Compound  Symmetry  Method  Result
MoWReS6  Cm  PBE+D3(BJ)  cell volume V (18 atoms) 307.1 Å³
Fe2LaPN  #63  SevenNet-l3i5 (machine-learned potential)  unit-cell volume 275.5 Å³; number of atoms in the cell 20; volume per atom 13.77 Å³
HgCu2SiSe2Te2  #42  r2SCAN meta-GGA  unit cell volume 809.6 Å³; number of atoms in the cell 32
Zr2AlKO6  #123  MACE-MPA-0 (machine-learned potential)  conventional cell volume 143.9 Å³; number of formula units Z 1
Hf3RuN4  Cmmm  MACE-MPA-0 (machine-learned potential)  unit cell volume (16 atoms) 181.2 Å³; volume per atom 11.32 Å³
InGaSeTe  P-6m2  PBE+D3(BJ)  cell volume (8 atoms) 236.5 Å³; volume per atom 29.57 Å³
WHfS2Te2  #156  rVV10  unit-cell volume 148.7 Å³; number of formula units Z 1
GaIrMg2  #225  r2SCAN meta-GGA  unit cell volume 253.4 Å³; number of formula units Z 4
RhLiK2F6  #225  PET-MAD-S 1.6 (machine-learned potential)  unit cell volume 517.9 Å³; number of atoms in the cell 40
rutile HfO2  -  DFT (PBEsol)  unit cell volume (Z = 2) 74.80 Å³
PbAlO2H2F3  #2  r2SCAN+rVV10  conventional cell volume (18 atoms) 193.7 Å³
AlTi2Si3  #38  r2SCAN+rVV10  unit cell volume 173.4 Å³; number of atoms in the cell 12
IrTlS2  #194  SCAN  volume of the conventional unit cell 161.9 Å³; number of formula units Z 2
Nb5N2  #2  r2SCAN meta-GGA  unit cell volume 896.5 Å³; number of atoms in the cell 63; volume per atom 14.23 Å³
UCrB4  Pbam  r2SCAN meta-GGA  unit cell volume 235.4 Å³; number of atoms in the cell 24; volume per atom 9.810 Å³
Rh12Mn2WCr  #139  PET-OMat-S (machine-learned potential)  unit cell volume 444.0 Å³; number of formula units Z 2
Pu4LiO12  #2  r2SCAN+U  volume of the conventional unit cell (Z = 1) 261.8 Å³
C7H8O2Te  #2  r2SCAN+rVV10  conventional cell volume (Z = 2) 376.0 Å³
TaKSe3  #36  r2SCAN+rVV10  conventional cell volume (20 atoms) 546.4 Å³
WRu3  Pmm2  MACE-MPA-0 (machine-learned potential)  cell volume V 58.14 Å³; number of formula units Z 1
A15 GaNb3  #223  r2SCAN meta-GGA  unit cell volume 137.7 Å³; number of atoms in the cell 8
LaSnSbO6  P6322  r2SCAN meta-GGA  unit-cell volume 258.1 Å³; number of atoms in the cell 18
Fe10CoNi  P-1  SevenNet-0 (machine-learned potential)  volume of the unit cell (Z = 1) 139.0 Å³
WRu3O8  P2/m  r2SCAN meta-GGA  volume of the unit cell (Z = 1) 128.9 Å³; volume per atom 10.74 Å³